First-principles data

Crystal; Symmetry; Case; Method; Remark; Result
Al4Sb3Se; Cmmm, no. 65; at the lattice parameters of Sc4Sb3Se; AM05; -; density of electronic states g(E) within roughly 0.2 eV on either side of the Fermi level 0.463 states/eV per atom
Cs2NaTiF6; C2/m, no. 12; -; r2SCAN+U; -; VB1–VB2 splitting in the spin channel of the VBM 0.07 eV
Zr6Fe2Ga; Immm; -; r²SCAN; -; "Zr 4d projected DOS at the Fermi level (states/eV per Zr atom) 0.88; Fe 3d projected DOS at the Fermi level (states/eV per Fe atom) 0.66; Ga 4s projected DOS at the Fermi level (states/eV per Ga atom) 0.041; Ga 4p projected DOS at the Fermi level (states/eV per Ga atom) 0.26"
MgPd2PtO6; Cmmm, no. 65; electron transport; r2SCAN+SOC; The undoped crystal's own electrons and holes change the coefficient by 10 μV/K or more up to 10²⁰ per cm³ at 300 K, up to 10²¹ at 600 K and up to 10²¹ at 900 K, and the second set's often at heavier doping and lower temperature too. Those values, of which some even have their sign reversed, hang on the gap, and on giving electrons and holes the same relaxation time. r2SCAN usually makes a gap too narrow. HSE06 gives these bands a gap of 0.32 eV; "peak relaxation-time-normalized power factor at 300 K 10 ×10¹⁰ W/(m K² s); peak relaxation-time-normalized power factor at 600 K 14 ×10¹⁰ W/(m K² s); peak relaxation-time-normalized power factor at 900 K 2.2 ×10¹⁰ W/(m K² s)"
Bi2ZnF12; P-1, no. 2; -; r2SCAN+rVV10; -; "bismuth electric field gradient (Vzz) 13.1 ×10²¹ V/m²; Bi-site field-gradient asymmetry parameter 0.36; magnitude of the Bi quadrupole coupling constant 134 MHz; maximum bismuth nuclear quadrupole resonance (NQR) frequency 22.1 MHz; zinc electric field gradient (Vzz) -1.22 ×10²¹ V/m²; Zn-site field-gradient asymmetry parameter 0.73"
RbPt2S3; R-3m, no. 166; -; r²SCAN; -; "B/G 2.12; longitudinal acoustic velocity 3.02 km s⁻¹; transverse elastic wave velocity vt 1.62 km s⁻¹; Debye sound velocity vD 1.81 km s⁻¹; ΘD 186 K; minimum lattice thermal conductivity κ_min 0.41 W/(m·K)"
beta-CoB4O7; -; -; r2SCAN+U; -; "modulus of rigidity (G) 135 GPa; E 341 GPa; Poisson's ratio 0.26; crystallographic density Dx 3.91 g/cc; bulk modulus under hydrostatic loading 232 GPa; universal anisotropy index (5G_V/GR + KV/KR − 6) 0.11"
Ta2GaC; R3m; -; r²SCAN; -; bulk modulus 212 GPa